We ran HSE06+BSE on tetragonal BaAgSbO₄ (P-42c) and found that its binding energy of the lowest zero-momentum exciton is 0.836 eV, its lowest bright exciton energy is 2.242 eV and its strong-absorption onset (α = 10 μm⁻¹) is 2.241 eV.
When hexagonal LaPtAs (P-6m2) is calculated with DFT (PBEsol), the lowest zone-centre optic mode frequency (negative when imaginary) is -31.28 1/cm.
We ran r2SCAN+rVV10 on Rh(001)/YAlO₃(100) (orthorhombic perovskite structure) and found that its interface spacing is 1.85 Å.
We ran r2SCAN+rVV10 on amorphous Si₀.₇Al₀.₃O₁.₀₂N₀.₅₅ (remark: a learned potential made the glass) and found that its constant-volume specific heat (harmonic approximation, 100 K) is 0.216 J/g·K, its constant-volume specific heat (harmonic approximation, 150 K) is 0.374 J/g·K, its constant-volume specific heat (harmonic approximation, 200 K) is 0.513 J/g·K, its constant-volume specific heat (harmonic approximation, 250 K) is 0.632 J/g·K, its constant-volume specific heat (harmonic approximation, 300 K) is 0.732 J/g·K and its constant-volume specific heat (harmonic approximation, 400 K) is 0.880 J/g·K.
When monoclinic RaPd₂S₄ (P2₁/m) is calculated with HSE06 hybrid DFT, the calculated minimum direct band gap is 2.07 eV, the calculated band gap including spin-orbit coupling is 1.83 eV and the calculated Eg^dir (with SOC) is 2.05 eV.
When PdBi₂/AlGaN₂(10-10) is calculated with r2SCAN meta-GGA, the interfacial energy per unit area (γ_int) is 1.74 J m⁻².
We ran r2SCAN meta-GGA on a (001) slab of monoclinic Sr₂P₆O₁₇ (P2₁) (top layer O, then PO₃ (out of PO₄), a half layer of P, O (out of PO₄) and Sr) and found that its displacement of surface oxygen atoms away from the middle of the slab is 0.16 Å.
We ran DFT (PBEsol) on monoclinic K₃RbGe₂As₄ (Cm) and found that its electron band mass is 1.05 m0.
We ran r2SCAN+rVV10 on C4H7Al3FN2O12P3 (P-1) and found that its shear modulus is 17.9 GPa, its tensile modulus is 45.4 GPa, its Poisson ratio is 0.27, its calculated density is 2.08 g/cc, its bulk modulus B is 27.1 GPa and its universal anisotropy index A^U is 1.4.
When tetragonal GaPaS₄ (I4₁/amd) is calculated with r2SCAN shifted to the HSE06 gap, the RI at 589 nm (polarization ⊥ c) is 3.81 and the refractive index n in the crystallographic c direction at λ = 589 nm is 3.92.
We ran r2SCAN+U on monoclinic NaNiCo₃O₈ (C2/m) and found that its mean Bader atomic volume of sodium is 9.4 Å³, its mean Bader atomic volume of nickel is 6.7 Å³, its mean Bader atomic volume of cobalt is 6.9 Å³ and its mean Bader atomic volume of oxygen is 13.3 Å³.
When monoclinic RbAcSiO₄ (P2₁/m) is calculated with r2SCAN meta-GGA, the energy above hull (E_hull) is 29 meV per atom, the cohesive energy of the solid is 5.99 eV/atom, the calculated density is 5.20 g/cc and the ΔEf with SOC is -3.091 eV/atom.